Simulation summary

We ran r2SCAN+U on Li2V2F7 (P-1) and found that its hull distance is 72 meV per atom and its mass density is 3.00 g/cm3.
When Tl2PbFeBr6 (P-1) is calculated with r2SCAN+U+rVV10, the hull distance is 58 meV per atom, the mass density is 5.95 g/cm3 and the formation energy per atom including spin-orbit coupling is -0.846 eV/atom.